BCV<sub>2</sub> (Amm2); DFT (PBEsol); heat of formation: -0.63 eV/atom
InMgZn<sub>10</sub> (Pmmm); r2SCAN meta-GGA; heat of formation: 0.03 eV/atom
N<sub>4</sub>Nb<sub>2</sub>TiW (Pmm2); mBEEF; heat of formation: -1.05 eV/atom
AlIr<sub>3</sub>Pd<sub>3</sub>Pt (C2/c); PET-OMat-S (machine-learned potential); heat of formation: -0.15 eV/atom
Cu4ZnCdSn2S8 (C2); WC (remark: doubtful: it includes the strain energy of another functional's geometry); heat of formation: -0.45 eV/atom
RbKNa4H6 (C2/m); r2SCAN meta-GGA; heat of formation: -0.26 eV/atom
lanthanum monosilicate (P2<sub>1</sub>/c); r2SCAN meta-GGA; heat of formation: -3.60 eV/atom
MoNi (P4/nmm); PET-OMat-S (machine-learned potential); heat of formation: 0.07 eV/atom
AgAlZr<sub>2</sub> (Pmmm); r2SCAN meta-GGA; heat of formation: -0.24 eV/atom
AgAuCdCuSc<sub>4</sub> (R3m), 1 + 1 superlattice; optB88-vdW (remark: doubtful: it includes the strain energy of another functional's geometry); heat of formation: -0.45 eV/atom
GeO<sub>4</sub>Sn (I-4m2); SCAN+rVV10 (remark: doubtful: it includes the strain energy of another functional's geometry); heat of formation: -1.78 eV/atom
Br<sub>6</sub>NpSe<sub>4</sub> (P-1); r2SCAN+rVV10; heat of formation: -0.79 eV/atom
Cl<sub>3</sub>Er<sub>5</sub>O<sub>10</sub>Se<sub>2</sub> (C2/m); r2SCAN meta-GGA; heat of formation: -2.88 eV/atom
GeSi<sub>7</sub> (P6<sub>3</sub>mc); HSE06 hybrid DFT; heat of formation: 0.01 eV/atom
IrO<sub>6</sub>ScY (P-31c); r2SCAN meta-GGA; heat of formation: -2.46 eV/atom
Mg<sub>6</sub>O<sub>8</sub>Ti (Fm-3m); r2SCAN meta-GGA; heat of formation: -3.03 eV/atom
AuSnSrZn<sub>2</sub> (I4mm); AM05; heat of formation: -0.42 eV/atom
NiSiTh (I4<sub>1</sub>md); DFT-LDA (remark: doubtful: it includes the strain energy of another functional's geometry); heat of formation: -0.83 eV/atom
SSb<sub>4</sub>Sc<sub>5</sub> (I4/mmm); r2SCAN+SOC (remark: doubtful: it includes the strain energy of another functional's geometry); heat of formation: -1.29 eV/atom
alpha-quartz germanium(IV) oxide (P3<sub>1</sub>21); HSEsol; heat of formation: -1.74 eV/atom; vs experimental value: formation enthalpy -537.6 kJ/mol (hexagonal)
Br<sub>2</sub>Cl<sub>5</sub>Cu<sub>2</sub>K<sub>3</sub> (I4/mmm); r2SCAN+rVV10; heat of formation: -1.46 eV/atom
CaLaPd (Cmcm); optB86b-vdW (remark: doubtful: it includes the strain energy of another functional's geometry); heat of formation: -0.52 eV/atom
Ir<sub>4</sub>La<sub>2</sub>NbTa<sub>3</sub> (C222); MACE-MPA-0 (machine-learned potential); heat of formation: -0.61 eV/atom
AlAs<sub>2</sub>GaIn<sub>4</sub>P<sub>4</sub> (Cm); DFT (PBEsol); heat of formation: -0.26 eV/atom